Calculated properties

As measured, HfO2 (phase not stated) has a surface electron affinity of 2.5 eV. When the (100) facet of hafnium oxide (HfO2) [Pbcn, no. 60] (film thickness 9.8 Å) is calculated with GGA-PBEsol, the surface electron affinity is 3.3 eV.
In the lab, BaTiO3 (P4mm) shows a surface electron affinity of 3.82 eV. We ran HSE on the (110) facet of barium titanate (BaTiO3) [C222_1, no. 20] (outermost layer BaO (out of Ba2Ti2O2), subsurface 2 O, BaTi2O (out of Ba2Ti2O2) and 4 O, from the bulk band edges) and found that its surface electron affinity is 1.5 eV.
As measured, SnS (Pnma) has a surface electron affinity of 3.65 eV (single crystal, 300 K, XPS and IPES). When the (001) surface of SnS [Cmcm] (ending in SnS over SnS, from the bulk band edges) is calculated with r²SCAN+rVV10, the surface electron affinity is 4.1 eV.
We ran HSE on the (100) surface of InPS4 [I-4] (ending in S over S and InP, from the bulk band edges) and found that its surface electron affinity is 3.6 eV.
When an ultrathin sheet of Cl2PtS2 [C2/m, no. 12] (4L) is calculated with rVV10, the surface electron affinity is 6.3 eV.
We ran r²SCAN+rVV10 on the (001) surface of α-HgI2 [P42/nmc] (ending in I over Hg, from the bulk band edges) and found that its surface electron affinity is 4.7 eV.
We ran r²SCAN on the (111) facet of calcium metavanadate (CaV2O6) [C2/m, no. 12] (outermost layer O, subsurface O and O, from the bulk band edges) and found that its surface electron affinity is 4.8 eV.
We ran HSE on the (001) surface of InNb3O9 [P21] (ending in 2 O over In, O and O, from the bulk band edges) and found that its surface electron affinity is 4.2 eV.
We ran HSEsol on an ultrathin sheet of AtCaF [P4/nmm, no. 129] (1 monolayer) and found that its surface electron affinity is 2.2 eV.
We ran r²SCAN on the AlIn2NP2(010) surface [Imm2, no. 44] (film thickness 3.9 Å) and found that its surface electron affinity is 3.7 eV.
We ran HSE on the (100) surface of LiAuS2 [C2/m] (13.4 Å film) and found that its surface electron affinity is 5.3 eV.
As measured, SiC (4H, P63mc) has a surface electron affinity of 3.17 eV. We ran r²SCAN on the 33R-silicon carbide(10-11) surface (outermost layer SiC, subsurface SiC and SiC, from the bulk band edges) and found that its surface electron affinity is 3.6 eV.
When the MnTe5Zn4(30-2) surface [Cm, no. 8] (outermost layer MnTe5Zn4, subsurface MnTe5Zn4, from the bulk band edges) is calculated with HSE, the surface electron affinity is 3.2 eV.
We ran r²SCAN on the (111) surface of beta-OsP4 [P-1] (ending in P over P and Os, from the bulk band edges) and found that its surface electron affinity is 3.9 eV.
We ran r²SCAN+rVV10 on the Ba3S7Zr2(100) surface [I4/mmm, no. 139] (outermost layer Ba3S7Zr2, subsurface Ba3S7Zr2, from the bulk band edges) and found that its surface electron affinity is 4.2 eV.
We ran HSE on the (0001) surface of alpha-Mg3Bi2 [P-3m1] (ending in half a plane of Mg over Bi, from the bulk band edges) and found that its surface electron affinity is 3.5 eV.